Task: estimate the GGA-PBEsol result for MoTi₂N₃ [I4/mmm].
Answer: mass density 6.822 g cm⁻³, mean distance to the closest neighbouring atom 2.097 angstrom, lattice constant a 2.995 angstrom, lattice parameter c 12.69 angstrom and mean distance between the molybdenum site and the 6 closest atoms 2.130 angstrom

Task: estimate the r²SCAN result for a neutral Si-on-Ge antisite in zinc-blende SiGe [F-43m] (54-atom cell).
Answer: mean outward relaxation of the nearest neighbours around the defect -0.032 angstrom and largest atomic shift in the host crystal 0.032 angstrom

Q: What does r²SCAN give for ZrCu₂P₂ [P3̄m1]?
A: The mean atomic volume is 15.4 Å³ per atom.

Q: What does r²SCAN give for MnFe₃CoIr₃ [R3̄m]?
A: The calculated bandgap energy is 0.00 eV.

Task: estimate the r²SCAN result for scheelite-type PbWO₄ [I4₁/a] (temperature: 300).
Answer: four-phonon contribution to the total scattering rate of heat-carrying phonons at 300 K (BTE, r2SCAN) 16 % and phonon mean-free-path at a normalised accumulated thermal conductivity of 0.5 at 300 K (Peierls–Boltzmann equation, r²SCAN) 4.8 nm

Q: What does LDA give for Ir₃Si [I4/mcm] (compare: mixture)?
A: The volume V calculated within the local density approximation (LDA) is 13.38 Å³ per atom and the LDA formation energy is -0.404 eV atom⁻¹.
As measured, it has a formation enthalpy of -36.7 kcal/mol (298 K).

Q: What does PET-OMat-S (machine-learned potential) give for Ni₂AgIn [Fm3̄m]?
A: The lowest Γ-point phonon frequency excluding acoustic modes (imaginary reported as negative) is 137.8 cm⁻¹.

Task: estimate the r2SCAN+D4 result for (PI3)(P4O9) [R3m].
Answer: mass density 2.97 g cm⁻³ and energy relative to the most stable decomposition products 77 meV atom⁻¹

Task: estimate the r2SCAN, for the best-conducting or the mean polarisation result for Y₂HgO₂ [I4/mmm].
Answer: lowest plasmon energy ħω_p (highest-conductivity or averaged polarization) 3.36 eV

Task: estimate the r²SCAN result for Li₂Ti₃Ag₅ [P4/nmm].
Answer: mass density 6.72 g cm⁻³, energy relative to the most stable decomposition products 33 meV atom⁻¹, atomization energy per atom 3.22 eV atom⁻¹ and DOS(EF) 0.34 per eV per atom

Q: What does PBEsol+DMFT at 600 K with a fixed double counting give for Ag₂CoTe₂ [Ibam] (double counting: fixed, kelvin: 600)?
A: The magnetic-ion character at the poorer band edge in DMFT, set to 0 if gapless or if a wide band determines the gap is 0.0 %.

Q: What does r2SCAN+rVV10 give for Ac3ZrBi2Sb3 [P63/mcm]?
A: The magnetic moment is 0.00 μ_B/atom.